Crystal, Space group, Functional, Result
Pt-Sn compound PtSn₄, P4/nbm, PET-OMAD-S (machine-learned potential), unit cell volume 233.2 Å³; number of formula units Z 2; volume per atom 23.32 Å³
SrBrCl, F4̄3m, r²SCAN, cell volume 374.8 Å³; number of formula units Z 4; volume per atom 31.23 Å³